rhombohedral Sr3P2O (space group R-3c, rhombohedral) | G₀W₀@r2SCAN (with r2SCAN's spin-orbit coupling added) | theoretical min. direct gap (G0W0, incl. SOC) 2.56 eV | theoretical offset of the smallest direct gap above the band gap in G0W0 with SOC 0.10 eV